Crystal; Space group; Functional; Result
PtAg3Au12; P4/mmm; r2SCAN; "unit cell volume 276.8 Å³; number of formula units Z 1"
MoGeSi; Cm; LDA; "unit cell volume (Z = 6) 249.7 Å³; volume per atom 13.87 Å³"
RuPS; P21/c; r2SCAN+rVV10; "volume of the unit cell 179.0 Å³; number of formula units Z 4; volume per atom 14.92 Å³"
ZrPbO4; I41md; HSE06; unit-cell volume (Z = 4) 319.5 Å³
zinc-blende ZnO; -; PBE; "conventional cell volume 98.43 Å³; number of atoms in the cell 8"
Ti2SnSSe5; Cm; SCAN+rVV10; "unit-cell volume 421.0 Å³; number of atoms in the cell 18; volume per atom 23.39 Å³"
CuFe5O9; P-1; r2SCAN+U; "unit cell volume 300.6 Å³; number of atoms in the cell 30"
BaSm2Mn2Sb4; I-42d; r2SCAN; cell volume V (36 atoms) 1081 Å³